1. Ga2GeS [I-42d]: r2SCAN Pugh's ratio B/G 1.68, longitudinal acoustic velocity 5.02 km s⁻¹, transverse sound velocity 2.89 km s⁻¹, mean sound velocity vm 3.21 km s⁻¹, Debye temperature θD 341 K, lower limit of lattice thermal conductivity 0.76 W/(m·K)